Simulation summary

At the PBE+D3 level, niobium(IV) bromide (NbBr4) (space group #12) shows an E_f of -0.87 eV atom⁻¹. At the r2SCAN+U level, FeThI4Cl2 (space group C2/m) shows an E_f of -1.32 eV atom⁻¹.